Simulation summary

- rhombohedral Sb2SeS2 in R-3m, p-type carriers: HSE06 + SOC S (600 K, doping 1e+18 cm⁻³) 687 uV/K, S (600 K, doping 1e+19 cm⁻³) 492 uV/K, S (600 K, doping 1e+20 cm⁻³) 298 uV/K, S (600 K, doping 1e+21 cm⁻³) 123 uV/K
- orthorhombic Ga2SrS4 in Cccm, electrons as charge carriers: HSE06 + SOC S (600 K, doping 1e+18 cm⁻³) -525 uV/K, S (600 K, doping 1e+19 cm⁻³) -332 uV/K, S (600 K, doping 1e+20 cm⁻³) -172 uV/K, S (600 K, doping 1e+21 cm⁻³) -54 uV/K
- trigonal Cs2TeO3 in P321, p-type carriers: r2SCAN + SOC S (600 K, doping 1e+18 cm⁻³) 781 uV/K, S (600 K, doping 1e+19 cm⁻³) 582 uV/K, S (600 K, doping 1e+20 cm⁻³) 384 uV/K, S (600 K, doping 1e+21 cm⁻³) 185 uV/K
- orthorhombic Ta2O5 in Pmma, electrons as charge carriers: r2SCAN + SOC S (600 K, doping 1e+18 cm⁻³) -574 uV/K, S (600 K, doping 1e+19 cm⁻³) -378 uV/K, S (600 K, doping 1e+20 cm⁻³) -194 uV/K, S (600 K, doping 1e+21 cm⁻³) -84 uV/K
- hexagonal Pt2Si in P-62m, electrons as charge carriers: r2SCAN + SOC (remark: The undoped crystal's own electrons and holes change the coefficient by 10 μV/K or more up to 10²¹ per cm³ at 300 K, up to 10²¹ at 600 K and up to 10²¹ at 900 K, and the second set's often at heavier doping and lower temperature too. Those values, of which some even have their sign reversed, hang on the overlap, and on giving electrons and holes the same relaxation time. HSE06 gives these bands no gap) S (600 K, doping 1e+18 cm⁻³) 14 uV/K, S (600 K, doping 1e+19 cm⁻³) 14 uV/K, S (600 K, doping 1e+20 cm⁻³) 14 uV/K, S (600 K, doping 1e+21 cm⁻³) 15 uV/K
- orthorhombic Sn2SrO3 in Pcca, p-type carriers: r2SCAN + SOC S (600 K, doping 1e+18 cm⁻³) 744 uV/K, S (600 K, doping 1e+19 cm⁻³) 546 uV/K, S (600 K, doping 1e+20 cm⁻³) 349 uV/K, S (600 K, doping 1e+21 cm⁻³) 158 uV/K
- orthorhombic ZrTe5 in Cmcm, p-type carriers: r2SCAN + SOC (remark: The undoped crystal's own electrons and holes change the coefficient by 10 μV/K or more up to 10¹⁹ per cm³ at 300 K, up to 10²⁰ at 600 K and up to 10²⁰ at 900 K, and the second set's often at heavier doping and lower temperature too. Those values, of which some even have their sign reversed, hang on the gap, and on giving electrons and holes the same relaxation time. r2SCAN usually makes a gap too narrow. HSE06 gives these bands a gap of 0.07 eV) S (600 K, doping 1e+18 cm⁻³) -48 uV/K, S (600 K, doping 1e+20 cm⁻³) 128 uV/K
- triclinic C9H7NaO7 in P-1, p-type carriers: HSE06 + SOC S (600 K, doping 1e+18 cm⁻³) 702 uV/K, S (600 K, doping 1e+19 cm⁻³) 504 uV/K, S (600 K, doping 1e+20 cm⁻³) 305 uV/K, S (600 K, doping 1e+21 cm⁻³) 104 uV/K
- trigonal PtBiSbO6 in P-31c, p-type carriers: HSE06 + SOC S (600 K, doping 1e+18 cm⁻³) 727 uV/K, S (600 K, doping 1e+19 cm⁻³) 529 uV/K, S (600 K, doping 1e+20 cm⁻³) 330 uV/K, S (600 K, doping 1e+21 cm⁻³) 130 uV/K
- monoclinic InF2 in C2/c, p-type carriers: r2SCAN + SOC S (600 K, doping 1e+18 cm⁻³) 648 uV/K, S (600 K, doping 1e+19 cm⁻³) 450 uV/K, S (600 K, doping 1e+20 cm⁻³) 255 uV/K, S (600 K, doping 1e+21 cm⁻³) 78 uV/K
- orthorhombic SnSr2S4 in Ama2, p-type carriers: r2SCAN + SOC S (600 K, doping 1e+18 cm⁻³) 747 uV/K, S (600 K, doping 1e+19 cm⁻³) 549 uV/K, S (600 K, doping 1e+20 cm⁻³) 351 uV/K, S (600 K, doping 1e+21 cm⁻³) 158 uV/K
- monoclinic SnLi2O3 in C2/c, electrons as charge carriers: r2SCAN + SOC S (600 K, doping 1e+18 cm⁻³) -482 uV/K, S (600 K, doping 1e+19 cm⁻³) -287 uV/K, S (600 K, doping 1e+20 cm⁻³) -117 uV/K
- orthorhombic CdNaSb in Pnma, electrons as charge carriers: HSE06 + SOC S (600 K, doping 1e+18 cm⁻³) -430 uV/K, S (600 K, doping 1e+19 cm⁻³) -272 uV/K, S (600 K, doping 1e+20 cm⁻³) -126 uV/K, S (600 K, doping 1e+21 cm⁻³) -62 uV/K
- Sr7Zr(BO3)6 in R-3, holes: r2SCAN + SOC (remark: The holes are so heavy that they may hop rather than move in bands, which the calculation assumes) S (600 K, doping 1e+18 cm⁻³) 813 uV/K, S (600 K, doping 1e+19 cm⁻³) 614 uV/K, S (600 K, doping 1e+20 cm⁻³) 416 uV/K, S (600 K, doping 1e+21 cm⁻³) 217 uV/K
- BaTa2O6 in Pmma, holes: r2SCAN + SOC S (600 K, doping 1e+18 cm⁻³) 800 uV/K, S (600 K, doping 1e+19 cm⁻³) 602 uV/K, S (600 K, doping 1e+20 cm⁻³) 404 uV/K, S (600 K, doping 1e+21 cm⁻³) 205 uV/K
- monoclinic ZrAg2Sr2S5 in C2/m, electrons as charge carriers: HSE06 + SOC S (600 K, doping 1e+18 cm⁻³) -567 uV/K, S (600 K, doping 1e+19 cm⁻³) -370 uV/K, S (600 K, doping 1e+20 cm⁻³) -182 uV/K, S (600 K, doping 1e+21 cm⁻³) -41 uV/K